Computed values

Calculations on MnCoAs (space group Pnma) with r2SCAN yield a spin polarisation of the current of 14 %, a lowest plasma frequency of any direction of 1.20 eV, a highest plasma frequency of any direction of 1.47 eV, a resistivity times mean free path of 60.7 10⁻¹⁶ Ω m², a resistivity times mean free path, along the best axis of 50.0 10⁻¹⁶ Ω m² and a resistivity times mean free path, along the worst axis of 72.6 10⁻¹⁶ Ω m².